Computed values

[AM05] B2 TiRu: unit cell volume (Z = 1) = 28.13 Å³
[rVV10] Ge2SSe in P21/m: cell volume (8 atoms) = 188.8 Å³
[r2SCAN meta-GGA] TiIr2 in No. 227: unit cell volume (Z = 8) = 377.8 Å³
[HSE06+D3] Sb2TeSe2 in No. 62: unit-cell volume (20 atoms) = 544.6 Å³
[r²SCAN+U] NiFeO2(OH)2 in No. 43: unit-cell volume = 504.3 Å³, number of formula units Z = 8
[GFN1-xTB (tight binding)] Ge5C3 in No. 121: unit cell volume (Z = 2) = 242.3 Å³
[DFT (PBEsol)] Ca4MgTe4S in No. 71: unit cell volume = 570.6 Å³, number of atoms in the cell = 20
[r2SCAN meta-GGA] Hg2HfF8 in No. 121: unit-cell volume (22 atoms) = 310.4 Å³